Compound; Space group; System; Functional; Result
cubic cadmium selenide; #216; (111) in-plane biaxial strain of -1.5%; DFT (LDA); "E_strained − E_unstrained 3.832 meV/atom; mean in-plane stress (negative in compression) -1.435 GPa"
triclinic SrCa7Mn5Ti3O22; #1; -; hybrid DFT (HSE06); largest absolute integrated magnetization in any Mn atomic sphere 3.30 Bohr magnetons
tetragonal Ta5Mo4Rh; #123; -; DFT (r2SCAN); g(EF) 0.53 per eV per atom
tetragonal NbSn2; #140; -; DFT (PBEsol); formation enthalpy -0.2 eV atom⁻¹